GeLi₄PbPt₂ in P-4m2
functional: DFT (r2SCAN)
unit cell volume: 121.2 Å³
number of atoms in the cell: 8

Mo₅Sn in Cmmm
functional: DFT (r2SCAN)
unit-cell volume: 195.7 Å³
number of formula units Z: 2
volume per atom: 16.31 Å³